Simulation summary

Within PET-OMat-S (machine-learned potential), AuAgIn (F-43m) is found to have a unit-cell volume of 277.2 Å³ and a number of formula units Z of 4.
1T-titanium disulphide was studied in DFT (LDA), where its unit cell volume (Z = 1) equals 51.79 Å³.